Ti2VSnSe8 (space group P-3m1) by DFT (LDA) (remark: another spin order may be lower) → total magnetic moment 1.03 μB/formula unit
MnPdHg8 (space group I4mm) by DFT (r2SCAN) → magnetic moment per formula unit 0.00 μB
Pb2TiNbO6 (space group P4/mmm) by DFT-PBEsol → net magnetic moment 0.01 μB per formula unit
NdZnSn (space group P63/mmc) by DFT (r2SCAN) (remark: 4f moments left out) → net moment per formula unit 0.00 μB
MgCuSnGeO6 (space group No. 146) by DFT-PBEsol (remark: another spin order may be lower) → net moment 1.0 μB/formula unit
Li6C3Cl2 (space group No. 12) by DFT-PBEsol → magnetic moment 0.00 μB/formula unit
TaOs2 (space group I4/mmm) by DFT-PBE → total spin moment 0.00 μB per formula unit
BaNi2SiO6 (space group Cm) by r²SCAN+U (remark: the magnetic order is undecided) → magnetic moment 1.0 μB/formula unit
Sb3S4Cl (space group Cc) by hybrid DFT (HSE06) → total magnetic moment 0.00 μB/formula unit
Hf4CS (space group No. 160) by DFT (r2SCAN) → magnetic moment 0.00 μB per formula unit
CeAuSn (space group No. 186) by MS2 (remark: other calculations of this phase find no net moment) → magnetic moment 0.99 μB per formula unit
CsLaCl4 (space group No. 36) by r²SCAN0 → magnetic moment 0.00 μB per formula unit
Bi2FeAlO6 (space group P4/mmm) by DFT (r2SCAN) (remark: another spin order may be lower) → net magnetic moment per formula unit 4.98 μB
Ce2Cu2O2TeS (space group No. 74) by hybrid DFT (HSE06) (remark: another spin order may be lower) → net magnetic moment 2.0 μB/formula unit
Cu3Mg2TaO6 (space group No. 12) by r²SCAN+U → magnetic moment 0.00 μB per formula unit
Cs2KMoF6 (space group No. 225) by DFT (r2SCAN) (remark: the magnetic order is undecided) → magnetic moment 0.00 μB/formula unit
CsRbNiO3 (space group No. 40) by DFT (r2SCAN) → total spin moment 0.00 μB/formula unit
Sc3CO2 (space group No. 12) by DFT (r2SCAN) → total magnetic moment 0.00 μB/formula unit
Ca5Sb2Te2 (space group C2/m) by r²SCAN+rVV10 → net moment 0.00 μB/formula unit
Sr3Nd2Sn4 (space group No. 14) by DFT (r2SCAN) (remark: 4f moments left out) → total spin moment per formula unit 0.00 μB
CrNi3 (space group No. 166) by DFT-PBE (remark: doubtful; another spin order may be lower) → total spin moment 1.02 μB per formula unit
PtPO2F6 (space group Cmmm) by r²SCAN+rVV10 (remark: another spin order may be lower) → net moment 1.0 μB/formula unit
LiNi2SbO6 (space group No. 146) by r²SCAN+U → total magnetic moment per formula unit 0.00 μB
Fe2Rh3Zn (space group No. 164) by DFT (r2SCAN) → total magnetic moment 9.05 μB per formula unit
Ge7Se12Cl4 (space group No. 81) by HSE06+D3 → net moment 0.00 μB/formula unit
LiAlB4 (space group No. 71) by DFT-PBE → net moment per formula unit 0.00 μB
CaNbO4 (space group No. 2) by DFT (r2SCAN) → total magnetic moment 0.00 μB/formula unit
Ni5F12 (space group No. 10) by r²SCAN+U → net moment 0.00 μB per formula unit
Tl3Ce3FeSe8 (space group No. 166) by r²SCAN+rVV10 → total magnetic moment per formula unit 0.00 μB
Ra2NiPoO6 (space group No. 166) by r²SCAN+U → net magnetic moment 0.00 μB per formula unit
Ti2CrIr2NiGa2 (space group No. 115) by BEEF-vdW → net moment 1.08 μB/formula unit
Cs3PdH (space group No. 221) by DFT (r2SCAN) → net magnetic moment per formula unit 0.00 μB